Simulation summary

compound  space group  functional  remark  magnetic moment per formula unit [μB]
Pt₂VSSe₅  #156  LDA  another spin order may be lower  1.32
GeSi4C5  P63mc  r2SCAN+rVV10  -  0.00
cobalt pyrovanadate  #12  HSE06  other calculations of this phase find no net moment  6.00
LuBaF₅  #125  r2SCAN  -  0.00
ScCuSrTe₃  #63  r2SCAN+rVV10  -  0.00
Ag₂Cr  #139  MN15-L  -  0.00
Gd₄Rb₃CsO₈  #166  PBEsol  another spin order may be lower  28.0
Ba2Ni(PO4)2  P21/c  r2SCAN+U  -  0.00